Computed values

La5Pd2Al (space group Fmmm), Sn substituting for Al, 1 in 4 by rev-vdW-DF2 (remark: doubtful: it includes the strain energy of another functional's geometry) => substitution energy -1.06 eV
orthorhombic KTl2MgF5 (space group Immm) by r2SCAN shifted to the HSE06 gap => direct absorption onset at α = 1 μm⁻¹ 4.67 eV, computed absorption onset energy minus bandgap 0.24 eV, direct absorption onset at α = 10 μm⁻¹ 4.72 eV, direct optical absorption coefficient α at λ = 589 nm 0.00 per μm, ideal PCE at 0.5 μm absorber thickness (direct transitions only) 0.0 %
HfGe on Si(001) by r2SCAN with HSE06 band edges => n-type barrier height 0.34 eV, p-type barrier height 0.78 eV
tetragonal TbNi2P2 (space group I4/mmm) by HSE06 => magnetic moment per atom 1.20 μB/atom